| Crystal | Space group | Functional | Unit-cell volume [Å³] | Number of formula units Z | Volume per atom [Å³] |
|---|---|---|---|---|---|
| PbBrI | P3m1, #156 | DFT-LDA | 107.2 | 1 | 35.73 |